First-principles data

1. Ag₃Co₃Se₅S (Cm): PBEsol unit cell volume (Z = 2) 451.3 Å³